| Crystal | Symmetry | Method | Result |
|---|---|---|---|
| Ce5PaN6 | C2/m | r2SCAN | absolute local spin moment on Ce including SOC 0.62 μ_B |
| Ta3FeRu2 | No. 123 | r2SCAN | absolute local spin moment on Fe including SOC 2.08 μ_B |
| TaNb3Se6 | P6322 | r2SCAN | absolute local spin moment on Ta including SOC 0.95 μ_B |
| PbBiCu4FeS6 | No. 26 | r2SCAN | absolute local spin moment on Fe including SOC 3.24 μ_B |
| CsRbNiI4 | No. 11 | r2SCAN+U+rVV10 | absolute local spin moment on Ni including SOC 1.57 μ_B |
| Rb2PbMnCl6 | Fm-3m | r2SCAN+U+rVV10 | absolute local spin moment on Mn including SOC 4.44 μ_B |
| LiNpF4 | No. 15 | r2SCAN | absolute local spin moment on Np including SOC 3.37 μ_B |
| Cm2OS2 | No. 14 | r2SCAN | magnitude of the Cm spin magnetic moment with spin-orbit coupling 6.18 μ_B |
| NaLiSbCl6 | No. 163 | r2SCAN+rVV10 | absolute local spin moment on Sb including SOC 0.19 μ_B; total spin magnetic moment with spin-orbit coupling 1.00 μB per formula unit |
| Zr2Co2Ir | Immm | r2SCAN | absolute local spin moment on Co including SOC 0.68 μ_B |
| Fe2NiIr5 | No. 139 | r2SCAN | absolute local spin moment on Fe including SOC 3.20 μ_B |
| RbNp2Cl11 | No. 72 | r2SCAN+U | absolute local spin moment on Np including SOC 2.03 μ_B |
| V3Te4 | No. 12 | r2SCAN | absolute local spin moment on V including SOC 2.27 μ_B; absolute local spin moment on Te including SOC 0.14 μ_B; total spin magnetic moment with spin-orbit coupling 7.06 μB per formula unit |
| Zr3CoNiAuAl3 | No. 174 | r2SCAN | absolute local spin moment on Co including SOC 0.69 μ_B |
| Mn3Cr3Sn2O16 | Cm | r2SCAN+U | absolute local spin moment on Mn including SOC 2.67 μ_B; absolute local spin moment on Cr including SOC 1.75 μ_B; total spin magnetic moment with spin-orbit coupling 15.00 μB per formula unit |
| AgHgUBr6 | No. 163 | r2SCAN+rVV10 | absolute local spin moment on U including SOC 2.39 μ_B |
| K3Y2UTe6 | C2/m | r2SCAN+rVV10 | absolute local spin moment on U including SOC 2.68 μ_B; total spin magnetic moment with spin-orbit coupling 2.89 μB per formula unit |
| Ba2La3Cu2CmO10 | No. 38 | r2SCAN+U | absolute local spin moment on Cu including SOC 0.62 μ_B; magnitude of the Cm spin magnetic moment with spin-orbit coupling 6.15 μ_B; total spin magnetic moment with spin-orbit coupling 4.84 μB per formula unit |
| Na3Tl3MnBr8 | No. 166 | r2SCAN+U+rVV10 | absolute local spin moment on Mn including SOC 4.59 μ_B |
| V3WTe7Se | No. 160 | r2SCAN+rVV10 | absolute local spin moment on V including SOC 1.20 μ_B; total spin magnetic moment with spin-orbit coupling 1.02 μB per formula unit |
| Yb2RhIrO6 | C2/m | r2SCAN | absolute local spin moment on Yb including SOC 0.65 μ_B; absolute local spin moment on Ir including SOC 0.17 μ_B; total spin magnetic moment with spin-orbit coupling 1.76 μB per formula unit |
| RbNaNpCl6 | No. 163 | r2SCAN+rVV10 | absolute local spin moment on Np including SOC 2.72 μ_B; total spin magnetic moment with spin-orbit coupling 2.87 μB per formula unit |
| Ba2MnHfSe5 | No. 36 | r2SCAN+rVV10 | absolute local spin moment on Mn including SOC 4.13 μ_B |
| Sr2PuO5 | No. 15 | r2SCAN+U | absolute local spin moment on Pu including SOC 1.80 μ_B |
| Ra2MnZn2As2O2 | No. 139 | r2SCAN | absolute local spin moment on Mn including SOC 4.03 μ_B |
| NaCr2AmO8 | No. 119 | r2SCAN | absolute local spin moment on Am including SOC 5.17 μ_B; total spin magnetic moment with spin-orbit coupling 5.82 μB per formula unit |
| Fr3Pu2Cl8 | P-1 | r2SCAN+rVV10 | absolute local spin moment on Pu including SOC 4.92 μ_B; total spin magnetic moment with spin-orbit coupling 10.73 μB per formula unit |
| PbPu2O6 | No. 12 | r2SCAN | absolute local spin moment on Pu including SOC 2.42 μ_B |
| Hf2Mn4Al3C3 | No. 15 | r2SCAN | absolute local spin moment on Mn including SOC 2.20 μ_B; total spin magnetic moment with spin-orbit coupling 0.06 μB per formula unit |
| MgFeSnF6 | No. 5 | r2SCAN+U | absolute local spin moment on Fe including SOC 3.42 μ_B; total spin magnetic moment with spin-orbit coupling 4.00 μB per formula unit |
| RbBiCu2F8 | No. 97 | r2SCAN | absolute local spin moment on Cu including SOC 0.75 μ_B |
| K2WBr4Cl2 | No. 12 | r2SCAN+U+rVV10 | absolute local spin moment on W including SOC 1.22 μ_B |